triclinic Mn4Pd7Au (P-1, No. 2) was studied in DFT (r2SCAN), where its ΔE_hull equals 63 meV atom⁻¹, its cohesive energy of the solid equals 4.15 eV per atom, its D(E_F) equals 0.44 per eV per atom, its band-structure Sommerfeld coefficient γ_band equals 12.4 mJ/(mol K²), its calculated density equals 10.64 g/cm3 and its ΔE_f with SOC equals -0.396 eV per atom.

Within DFT (r2SCAN), tetragonal Cr3RuRh2 (P4/mmm, No. 123) is found to have a ΔE_hull of 66 meV atom⁻¹, a cohesive energy of the solid of 4.64 eV per atom, a D(E_F) of 1.08 per eV per atom, a band-structure Sommerfeld coefficient γ_band of 15.36 mJ/(mol K²) and a calculated density of 9.48 g/cm3.

Within DFT (r2SCAN), hexagonal Zr4AsN2S (P-6m2, No. 187) is found to have a ΔE_hull of 98 meV atom⁻¹, a cohesive energy of the solid of 6.45 eV per atom, a D(E_F) of 0.42 per eV per atom, a band-structure Sommerfeld coefficient γ_band of 7.84 mJ/(mol K²) and a calculated density of 6.74 g/cm3.

orthorhombic VCrAs2 (Pmc21, No. 26) was studied in DFT (r2SCAN), where its ΔE_hull equals 0.0 meV atom⁻¹, its cohesive energy of the solid equals 4.01 eV per atom, its D(E_F) equals 0.11 per eV per atom, its band-structure Sommerfeld coefficient γ_band equals 1.08 mJ/(mol K²) and its calculated density equals 6.41 g/cm3.